Computed values

IrZnAsO6 (P-31c, trigonal) was studied in DFT (r2SCAN), where its mean on site force constant (Zn) equals 81 N/m, its mean on site force constant (Ir) equals 708 N/m, its mean on site force constant (As) equals 414 N/m and its mean on site force constant (O) equals 241 N/m.
MgBa2S3 (Pnma, orthorhombic) was studied in r2SCAN+rVV10, where its mean on site force constant (Ba) equals 77 N/m, its mean on site force constant (Mg) equals 112 N/m and its mean on site force constant (S) equals 86 N/m.
CrInMgO4 (P4122, tetragonal) was studied in r2SCAN+U, where its mean on site force constant (Mg) equals 181 N/m, its mean on site force constant (In) equals 294 N/m, its mean on site force constant (Cr) equals 376 N/m and its mean on site force constant (O) equals 225 N/m.
Ba4GeI4 (C2/m, monoclinic) was studied in r2SCAN+rVV10, where its mean on site force constant (Ba) equals 56 N/m, its mean on site force constant (Ge) equals 63 N/m and its mean on site force constant (I) equals 31 N/m.